## PdCuAuGa (Pmmm, no. 47)
r2SCAN results
electrons per atom (filled shells, Ga 4s): 1.3
band centre from the Fermi level (filled shells, Ga 4s): -7.16 eV
electrons per atom (filled shells, Ga 4p): 2.3
band centre from the Fermi level (filled shells, Ga 4p): -4.50 eV

## Rb$_{2}$Tl$_{2}$RhO$_{6}$ (C2/m, no. 12)
r2SCAN results
electrons per atom (filled shells, Rh 4d): 6.9
band centre from the Fermi level (filled shells, Rh 4d): -3.23 eV
electrons per atom (filled shells, O 2p): 4.9
band centre from the Fermi level (filled shells, O 2p): -2.88 eV

## La$_{5}$Gd$_{3}$O$_{12}$ (P1, no. 1)
r2SCAN results
electrons per atom (filled shells, La 5d): 1.2
band centre from the valence band top (filled shells, La 5d): -1.78 eV
electrons per atom (filled shells, La 4f): 0.2
band centre from the valence band top (filled shells, La 4f): -0.87 eV
electrons per atom (filled shells, Gd 5d): 1.2
band centre from the valence band top (filled shells, Gd 5d): -1.74 eV

## TlGdAgTe3 (Cmcm)
r2SCAN+rVV10 results
electrons per atom (filled shells, Gd 4f): 7.1
band centre from the Fermi level (filled shells, Gd 4f): -4.95 eV
electrons per atom (filled shells, Te 5s): 1.8
band centre from the Fermi level (filled shells, Te 5s): -10.51 eV
electrons per atom (filled shells, Te 5p): 4.4
band centre from the Fermi level (filled shells, Te 5p): -1.84 eV

## NbAl (P2$_{1}$/m, no. 11)
r2SCAN results
electrons per atom (filled shells, Nb 4d): 4.4
band centre from the Fermi level (filled shells, Nb 4d): -2.00 eV
electrons per atom (filled shells, Al 3p): 2.1
band centre from the Fermi level (filled shells, Al 3p): -3.26 eV

## MgGaTiO$_{4}$ (P4$_{1}$22, no. 91)
r2SCAN+U results
electrons per atom (filled shells, O 2p): 5.1
band centre from the valence band top (filled shells, O 2p): -4.97 eV

## Ba$_{2}$Pd$_{2}$Au$_{15}$ (R-3m, no. 166)
r2SCAN results
electrons per atom (filled shells, Ba 5p): 6.0
band centre from the Fermi level (filled shells, Ba 5p): -13.51 eV
electrons per atom (filled shells, Pd 4d): 9.6
band centre from the Fermi level (filled shells, Pd 4d): -1.77 eV
electrons per atom (filled shells, Au 5d): 9.8
band centre from the Fermi level (filled shells, Au 5d): -4.35 eV

## CaYRhGa (Amm2, no. 38)
r2SCAN results
electrons per atom (filled shells, Ga 4p): 2.6
band centre from the Fermi level (filled shells, Ga 4p): -2.09 eV